DFT results

NdKS2 (R-3m), Co at the Nd position, at the chemical potential limit most favorable to the defect; r²SCAN+rVV10 with HSE06 band edges; charge-state +4 formation energy (EF at the VB maximum): -0.20 eV; charge-state +3 formation energy (EF at the VB maximum): 0.26 eV; charge-state +2 formation energy (EF at the VB maximum): 0.82 eV; charge-state +1 formation energy (EF at the VB maximum): 1.43 eV; charge-state 0 formation energy (EF at the VB maximum): 2.28 eV; charge-state -1 formation energy (EF at the VB maximum): 3.26 eV
InCdAsS (R3m), Cd antisite on the In site, at the chemical potential limit most favorable to the defect; r²SCAN+rVV10 with HSE06 band edges; charge-state 0 formation energy (EF at the VB maximum): 1.00 eV; charge-state -1 formation energy (EF at the VB maximum): 1.04 eV
ZrO2 (Pca21), Ti on Zr's site, in the growth that favours it most; r²SCAN with HSE06 band edges; charge-state -1 formation energy (EF at the VB maximum): 4.72 eV; charge-state -2 formation energy (EF at the VB maximum): 9.56 eV
beta-Ga2O3 (C2/m), interstitial P, in the growth that favours it most; r²SCAN with HSE06 band edges; charge-state +5 formation energy (EF at the VB maximum): -9.49 eV; charge-state +3 formation energy (EF at the VB maximum): -4.22 eV; charge-state +1 formation energy (EF at the VB maximum): 2.03 eV; charge-state 0 formation energy (EF at the VB maximum): 5.92 eV
CuNb13O33 (C2/m), O vacancy, site 4i at 0.2 0 0.53, in the growth that favours it most; r²SCAN with HSE06 band edges (remark: further charges may be stable; By its imaginary polar vibration the perfect crystal would distort at 0 K, and these numbers are for the undistorted form); charge-state 0 formation energy (EF at the VB maximum): 2.75 eV
tetragonal perovskite strontium stannate, vacant Sn site, at the chemical potential limit most favorable to the defect; r²SCAN with HSE06 band edges; charge-state +3 formation energy (EF at the VB maximum): 2.70 eV; charge-state +1 formation energy (EF at the VB maximum): 5.21 eV; charge-state 0 formation energy (EF at the VB maximum): 6.48 eV; charge-state -1 formation energy (EF at the VB maximum): 8.26 eV; charge-state -3 formation energy (EF at the VB maximum): 11.89 eV
CuLaTeS (P21/c), vacant Te site, at the chemical potential limit most favorable to the defect; r²SCAN with HSE06 band edges (remark: further charges may be stable); charge-state +2 formation energy (EF at the VB maximum): 1.27 eV; charge-state +1 formation energy (EF at the VB maximum): 2.15 eV; charge-state 0 formation energy (EF at the VB maximum): 2.81 eV
Mg2TeSe (I-42d), Te on Se's site, in the growth that favours it most; r²SCAN+rVV10 with HSE06 band edges; charge-state +1 formation energy (EF at the VB maximum): -0.23 eV; charge-state 0 formation energy (EF at the VB maximum): -0.01 eV; charge-state -1 formation energy (EF at the VB maximum): 3.88 eV